Computed values

P63/mmc NiSb(10-11) on R3m RbIO3(11-20) by r2SCAN+rVV10 with HSE06 band edges (remark: this method failed a lab check: a barrier's change between two metals on one substrate) => n-type SBH 0.372 eV, p-type SBH 3.22 eV
Pm-3m AuZn(110) on Pnma YF3(010) by r2SCAN+rVV10 with HSE06 band edges (remark: this method failed a lab check: a barrier's change between two metals on one substrate) => n-type SBH 3.58 eV, p-type SBH 6.74 eV
SiGe (110) (F-43m) contacted by YPt3 (110) (Pm-3m) by r2SCAN+rVV10 with HSE06 band edges (remark: this method failed a lab check: a barrier's change between two metals on one substrate) => n-type SBH 0.77 eV, p-type SBH 0.24 eV
Cd(0001) on HfGeO4(001) (scheelite structure) by r2SCAN+rVV10 with HSE06 band edges => n-type SBH 1.21 eV
Fm-3m Pd(100) on F-43m ScNiBi(100) by r2SCAN+rVV10 with HSE06 band edges (remark: this method failed a lab check: a barrier's change between two metals on one substrate) => n-type SBH 0.28 eV, p-type SBH -0.07 eV
zirconium disilicide deposited on 6H-SiC (000-1) by r2SCAN with HSE06 band edges (remark: this method failed its lab check) => n-type SBH 1.73 eV, p-type SBH 1.18 eV
YCu2 on CdTe(001) by r2SCAN with HSE06 band edges (remark: this method failed its lab check) => n-type SBH 0.26 eV, p-type SBH 0.98 eV
Ag(001) on LiGaO2(010) (β-NaFeO2 structure) by r2SCAN+rVV10 with HSE06 band edges => n-type SBH 1.82 eV